First-principles data

- film of cubic NiSi<sub>2</sub>(110) on cubic Dy<sub>2</sub>O<sub>3</sub>(110): r²SCAN+rVV10 with HSE06 band edges (remark: this method failed a lab check: a barrier's change between two metals on one substrate; 4f levels left out) Φ<sub>Bn</sub> 1.85 eV, Φ<sub>Bp</sub> 3.65 eV
- Pm-3m FeNi3(110) on P-4m2 InGaAs2(112) [zincblende (110)]: r²SCAN+rVV10 with HSE06 band edges (remark: this method failed a lab check: a barrier's change between two metals on one substrate) Φ<sub>Bn</sub> -0.02 eV, Φ<sub>Bp</sub> 0.58 eV
- Si(110) covered by Cr: r²SCAN with HSE06 band edges Φ<sub>Bn</sub> 0.459 eV, Φ<sub>Bp</sub> 0.660 eV; vs expt.: Cr on Si: Schottky barrier for electrons = 0.6 eV (n-type, I-V), Schottky barrier for holes = 0.5 eV (300 K)
- film of cubic ErAs(100) on orthorhombic FeP<sub>2</sub>(101): r²SCAN+rVV10 with HSE06 band edges (remark: this method failed a lab check: a barrier's change between two metals on one substrate; 4f levels left out) Φ<sub>Bn</sub> 0.520 eV, Φ<sub>Bp</sub> 1.09 eV